Calculated properties

AlIn₃NP₃ (space group Cm, #8); PBE0; volume of the unit cell 338.7 Å³; number of atoms in the cell 16
cubic BaZrO₃; MACE-MPA-0 (machine-learned potential); volume of the unit cell (5 atoms) 77.11 Å³